Calculated properties

Compound	Symmetry	Method	Result
K2BiTi2NbO9	Pmm2	DFT (r2SCAN)	net moment per formula unit 0.00 μB
Fe6NiAu	I4/mmm	DFT (r2SCAN)	total spin moment per formula unit 18.0 μB
Sr6ScRu2O12	C2/m	DFT (r2SCAN)	net magnetic moment 5.00 μB per formula unit
molybdenum trioxide	P212121	DFT (r2SCAN)	magnetic moment 0.00 μB/formula unit
LiSrWN3	Pna21	DFT (r2SCAN)	magnetic moment per formula unit 0.00 μB
NaYbP2S6	P-1	revPBE	total magnetic moment 0.99 μB per formula unit
YSb3Se6	P21/m	r²SCAN+rVV10	net moment 0.00 μB/formula unit
BeAlBO4	Pnma	DFT (r2SCAN)	net moment m per formula unit 0.00 μB